Computed values

When Bi4Ta2O11 (P-1) is calculated with DFT-r2SCAN, the electron effective mass is 2.60 mₑ.
When the (001) facet of Cu2ZnGeTe3S (Cm) (terminated by a half-occupied layer of Cu, with 2 Te beneath and, on the other side, terminated by a half-occupied layer of Cu, with Te beneath) is calculated with r²SCAN+rVV10, the mean E_surf is 0.54 J/m2 and the mean direction-averaged surface stress (tensile positive) is -0.1 N/m.
We ran DFT-r2SCAN on Mg5Pd4Au (P4/mmm) and found that its elastic shear modulus is 26.6 GPa, its tensile modulus is 73.3 GPa, its Poisson's ratio σ is 0.38, its D_calc is 7.69 g/cm^3, its bulk modulus is 101 GPa and its universal anisotropy index A^U is 8.7.
When N substituting for O (N_O) in V2WO8 (Cm) (on the 2a site, fractional coordinates 0.9, 0, 0.11) is calculated with r²SCAN with HSE06 band edges, the number of unpaired electrons per defect of charge 0 is 1 and the number of unpaired electrons per defect of charge -1 is 0.00.
We ran DFT-r2SCAN on Pb4Eu3BiO14 (R-3m) and found that its saturation magnetic polarisation J_s is 0.66 T.
We ran r²SCAN+D3(BJ)-ATM on a neutral In vacancy in ScInAl2N4 (Pmm2) (32-atom cell) (remark: doubtful: the moment doesn't fit the electron count, so bands are partly filled on this k-mesh) and found that its net spin magnetisation per cell is 2.612 Bohr magnetons and its highest spin magnetic moment among all atomic sites is 0.248 Bohr magnetons.
When C2/c SrSiO3(10-1) on Pnma MgB4(100) is calculated with r²SCAN+rVV10 with HSE06 band edges, the valence band offset of SrSiO3 with respect to MgB4 is -5.66 eV.
We ran DFT-r2SCAN on the (010) facet of Sr2La2MgRuO8 (P-1) (terminated by a half-occupied layer of O, with SrLa, O, O, MgRuO2, O, O, SrLa, 2 O, SrLa, O, O, MgRuO2, O, O, SrLa, 2 O and SrLa beneath) and found that its work function Φ is 2.6 eV.
We ran r²SCAN shifted to the HSE06 gap on MgGa4S7 (Pmn21) and found that its refractive index n_a at 589 nm is 2.39, its refractive index at 589 nm for light polarized along b is 2.28 and its refractive index n in the crystallographic c direction at λ = 589 nm is 2.31.
We ran DFT-r2SCAN on TiIrAu (C2/m) and found that its mean Bader basin volume V_Bader of Ti is 9.2 Å^3, its mean Bader basin volume V_Bader of Ir is 18.4 Å^3 and its mean Bader basin volume V_Bader of Au is 19.9 Å^3.
When V5CrFe2 (I4/mmm) is calculated with DFT-r2SCAN, the ħω_p is 4.58 eV, the Fermi velocity v_F (rms) is 4.57 ×10⁵ m/s, the ρ·λ is 11.3 ×10⁻¹⁶ Ω m², the ω_p,min is 4.37 eV, the ħω_p (max) is 4.68 eV and the ρλ along the most favorable axis is 10.8 ×10⁻¹⁶ Ω m².
We ran DFT-r2SCAN on LaNi4Zn (F-43m) and found that its ε_2^inter(0.5 eV) is 55, its ε_2^inter(0.75 eV) is 49, its ε_2^inter(1 eV) is 55, its ε_2^inter(1.25 eV) is 36, its ε_2^inter(1.5 eV) is 32 and its ε_2^inter(2 eV) is 22.